Simulation summary

MoMn2Ni9 (space group P4/mmm) by r2SCAN -> E above hull 21 meV per atom, cohesive energy 4.63 eV atom⁻¹, electronic density of states at the Fermi level N(EF) 0.53 per eV per atom, Sommerfeld constant without mass enhancement 15.0 mJ/(mol K²), density 8.95 g/cm³
CoAg (space group P21/m) by PBEsol+DMFT -> linear specific heat coefficient γ 60.54 mJ/(mol K²)
Pd3Au4Zn (space group C2/m) by r2SCAN -> E above hull 85 meV per atom, cohesive energy 3.60 eV atom⁻¹, electronic density of states at the Fermi level N(EF) 0.36 per eV per atom, Sommerfeld constant without mass enhancement 6.72 mJ/(mol K²), density 15.17 g/cm³, energy of formation including the spin-orbit interaction -0.172 eV atom⁻¹
Co₂(SeO₃)F₂ (space group Pnma, orthorhombic) by r2SCAN+U -> isochoric molar heat capacity at 50 K 24.8 J/(mol K), isochoric molar heat capacity at 100 K 72.8 J/(mol K), isochoric molar heat capacity at 200 K 132.0 J/(mol K), isochoric molar heat capacity at 298 K 160.0 J/(mol K), isochoric molar heat capacity at 600 K 187.2 J/(mol K), isochoric molar heat capacity at 1000 K 194.4 J/(mol K)
TaFe2Pd (space group P4/mmm) by r2SCAN -> E above hull 176 meV per atom, cohesive energy 5.37 eV atom⁻¹, electronic density of states at the Fermi level N(EF) 0.46 per eV per atom, Sommerfeld constant without mass enhancement 4.28 mJ/(mol K²), density 12.13 g/cm³, energy of formation including the spin-orbit interaction -0.031 eV atom⁻¹
ScRu2 (space group P63/mmc) by r2SCAN -> E above hull 0.0 meV per atom, cohesive energy 5.94 eV atom⁻¹, electronic density of states at the Fermi level N(EF) 1.01 per eV per atom, Sommerfeld constant without mass enhancement 7.14 mJ/(mol K²), density 8.48 g/cm³
HfPdAu₂ (space group Pmmn, orthorhombic) by r2SCAN -> E above hull 0.0 meV per atom, cohesive energy 4.98 eV atom⁻¹, electronic density of states at the Fermi level N(EF) 0.39 per eV per atom, Sommerfeld constant without mass enhancement 3.68 mJ/(mol K²), density 16.36 g/cm³, energy of formation including the spin-orbit interaction -0.672 eV atom⁻¹
Y2PdAuAl4 (space group Amm2) by r2SCAN -> E above hull 10 meV per atom, cohesive energy 4.56 eV atom⁻¹, electronic density of states at the Fermi level N(EF) 0.25 per eV per atom, Sommerfeld constant without mass enhancement 4.72 mJ/(mol K²), density 6.40 g/cm³, energy of formation including the spin-orbit interaction -0.808 eV atom⁻¹
Y2ZnGe3 (space group Pnma) by r2SCAN -> E above hull 4 meV per atom, cohesive energy 4.29 eV atom⁻¹, electronic density of states at the Fermi level N(EF) 0.17 per eV per atom, Sommerfeld constant without mass enhancement 2.40 mJ/(mol K²), density 6.09 g/cm³
Y₆Pt₂Sn (space group Immm, orthorhombic) by r2SCAN -> E above hull 64 meV per atom, cohesive energy 5.23 eV atom⁻¹, electronic density of states at the Fermi level N(EF) 0.70 per eV per atom, Sommerfeld constant without mass enhancement 14.85 mJ/(mol K²), density 7.12 g/cm³, energy of formation including the spin-orbit interaction -0.856 eV atom⁻¹
Ba2Bi2Si4O13 (space group C2/c) by r2SCAN -> S_vib(50 K) 46 J/(mol K), S_vib(100 K) 136 J/(mol K), S_vib(200 K) 300 J/(mol K), S_vib(298 K) 435 J/(mol K), S_vib(600 K) 731 J/(mol K), S_vib(1000 K) 979 J/(mol K)
perovskite yttrium scandate (YScO3) by r2SCAN, quasi-harmonic to first order, at constant pressure, with the electrons' part, if any -> Cp(300 K) from r2SCAN 99.5 J/(mol K)
ScMg2Ru (space group Immm) by r2SCAN -> E above hull 79 meV per atom, cohesive energy 3.64 eV atom⁻¹, electronic density of states at the Fermi level N(EF) 0.38 per eV per atom, Sommerfeld constant without mass enhancement 3.56 mJ/(mol K²), density 4.40 g/cm³
CaZn₂Sn₂ (space group C2/m, monoclinic) by r2SCAN -> E above hull 58 meV per atom, cohesive energy 2.62 eV atom⁻¹, electronic density of states at the Fermi level N(EF) 0.09 per eV per atom, Sommerfeld constant without mass enhancement 1.00 mJ/(mol K²), density 5.78 g/cm³, energy of formation including the spin-orbit interaction -0.312 eV atom⁻¹
CaTi₂Ga₄ (space group I4/mmm, tetragonal) by PBEsol+DMFT -> linear specific heat coefficient γ 20.160 mJ/(mol K²)
VWIr2 (space group Imma) by PBEsol+DMFT -> linear specific heat coefficient γ 5.984 mJ/(mol K²)
V₂Fe₃Si (space group P6₃/mmc, hexagonal) by PBEsol+DMFT -> linear specific heat coefficient γ 71.16 mJ/(mol K²)
CoPt (space group P3̄m1, trigonal) by PBEsol+DMFT -> linear specific heat coefficient γ 43.40 mJ/(mol K²)
NbV₅ (space group Cmmm, orthorhombic) by PBEsol+DMFT -> linear specific heat coefficient γ 30.816 mJ/(mol K²)
AgGaTeSe (space group I2₁2₁2₁, orthorhombic) by r2SCAN+rVV10 -> isochoric molar heat capacity at 50 K 44.8 J/(mol K), isochoric molar heat capacity at 100 K 74.0 J/(mol K), isochoric molar heat capacity at 200 K 91.6 J/(mol K), isochoric molar heat capacity at 298 K 96.0 J/(mol K), isochoric molar heat capacity at 600 K 98.8 J/(mol K), isochoric molar heat capacity at 1000 K 99.6 J/(mol K)
chalcopyrite silver indium telluride (AgInTe2) by PBEsol -> lowest zone-center optical phonon frequency (negative if imaginary) 30.62 cm-1, αV/3 (300 K) 5.195 ppm/°C, macroscopic Grüneisen parameter at 300 K 0.567, heat capacity at constant pressure (300 K) 97.56 J/(mol K), entropy at 298.15 K 189.48 J/(mol K) [experimental value: linear thermal expansion coefficient = 5.5 10⁻⁶/K]
Ta₆VFe₅ (space group Cmmm, orthorhombic) by r2SCAN -> E above hull 74 meV per atom, cohesive energy 6.34 eV atom⁻¹, electronic density of states at the Fermi level N(EF) 0.76 per eV per atom, Sommerfeld constant without mass enhancement 21.6 mJ/(mol K²), density 13.45 g/cm³, energy of formation including the spin-orbit interaction -0.044 eV atom⁻¹
MoNi9As2 (space group P4/mmm) by PBEsol+DMFT -> linear specific heat coefficient γ 53.71 mJ/(mol K²)
Zr₄AuGaC₂ (space group P6̄m2, hexagonal) by r2SCAN -> E above hull 59 meV per atom, cohesive energy 6.32 eV atom⁻¹, electronic density of states at the Fermi level N(EF) 0.63 per eV per atom, Sommerfeld constant without mass enhancement 11.92 mJ/(mol K²), density 8.01 g/cm³, energy of formation including the spin-orbit interaction -0.800 eV atom⁻¹
MgTi2Ir3 (space group P4/mmm) by PBEsol+DMFT -> linear specific heat coefficient γ 8.340 mJ/(mol K²)
Mn₃Nb₆O₁₁ (space group P3̄m1, trigonal) by r2SCAN+U -> S_vib(50 K) 14 J/(mol K), S_vib(100 K) 72 J/(mol K), S_vib(200 K) 230 J/(mol K), S_vib(298 K) 372 J/(mol K), S_vib(600 K) 678 J/(mol K), S_vib(1000 K) 922 J/(mol K)
Co₄Zn (space group I4/m, tetragonal), at 16 GPa by PBEsol+DMFT -> linear specific heat coefficient γ 45.995 mJ/(mol K²)
ZrV₂Ni₄As₄ (space group Pm, monoclinic) by r2SCAN -> E above hull 20 meV per atom, cohesive energy 4.70 eV atom⁻¹, electronic density of states at the Fermi level N(EF) 0.37 per eV per atom, Sommerfeld constant without mass enhancement 9.6 mJ/(mol K²), density 7.46 g/cm³
MgNiGaO₄ (space group Imma, orthorhombic) by PBEsol+DMFT -> linear specific heat coefficient γ 27.300 mJ/(mol K²)
Sc₃CoPt₂ (space group P4/mmm, tetragonal) by PBEsol+DMFT -> linear specific heat coefficient γ 11.988 mJ/(mol K²)
Cr(SO4)F (space group C2/c) by r2SCAN+U -> S_vib(100 K) 25.2 J/(mol K), S_vib(200 K) 70.0 J/(mol K), S_vib(298 K) 110.6 J/(mol K), S_vib(600 K) 203.7 J/(mol K), S_vib(1000 K) 284.9 J/(mol K)
Nb₂Co₇ (space group Fmmm, orthorhombic) by r2SCAN -> isochoric molar heat capacity at 50 K 46.8 J/(mol K), isochoric molar heat capacity at 100 K 128.7 J/(mol K), isochoric molar heat capacity at 200 K 190.8 J/(mol K), isochoric molar heat capacity at 298 K 207.9 J/(mol K), isochoric molar heat capacity at 600 K 220.5 J/(mol K), isochoric molar heat capacity at 1000 K 223.2 J/(mol K)